Simulation summary

We ran r²SCAN on hexagonal intermetallic BaPd [P6<sub>3</sub>/mmc] and found that its cell volume is 124.5 Å³, its number of formula units Z is 2 and its volume per atom is 31.12 Å³.

When spinel-type K<sub>2</sub>Hg(CN)<sub>4</sub> is calculated with LDA, the cell volume (Z = 8) is 1922 Å³.

We ran PBE+D3(BJ) on trigonal zirconium platinum selenide ZrPt<sub>2</sub>Se<sub>6</sub> [P-3m1] and found that its unit cell volume (9 atoms) is 192.8 Å³.

When monoclinic intermetallic Mn<sub>3</sub>Fe<sub>4</sub> [C2/m] is calculated with PBEsol, the cell volume (14 atoms) is 149.6 Å³.

We ran r²SCAN on rhombohedral intermetallic Y<sub>2</sub>WIr<sub>3</sub> [R-3m] and found that its conventional cell volume (hexagonal axes) is 330.3 Å³ and its number of atoms in the cell is 18.

When tetragonal intermetallic LaY<sub>2</sub>Cu [P4/mmm] is calculated with TM, the unit cell volume (4 atoms) is 109.1 Å³.

When monoclinic lithium niobium iron phosphide LiNbFe<sub>2</sub>P<sub>2</sub> [P2<sub>1</sub>/m] is calculated with r²SCAN, the volume of the conventional unit cell (Z = 2) is 155.9 Å³ and the volume per atom is 12.99 Å³.

We ran r²SCAN on monoclinic LaBO<sub>3</sub> [C2/c] and found that its unit cell volume is 756.6 Å³ and its number of formula units Z is 12.

When hexagonal Ti<sub>5</sub>SiSb<sub>3</sub> [P6<sub>3</sub>/mcm] is calculated with PBEsol, the unit cell volume is 309.6 Å³, the number of formula units Z is 2 and the volume per atom is 17.20 Å³.

When rhombohedral cadmium iodide CdI [R3m] is calculated with r²SCAN+rVV10, the volume of the conventional unit cell (hexagonal axes, 12 atoms) is 443.5 Å³.

We ran r²SCAN+rVV10 on orthorhombic Be<sub>2</sub>SnGeP<sub>4</sub> [P222<sub>1</sub>] and found that its unit cell volume (16 atoms) is 296.6 Å³.

We ran PBE+D3(BJ) on ScB7P8 [Imm2] and found that its unit cell volume is 455.5 Å³ and its number of formula units Z is 2.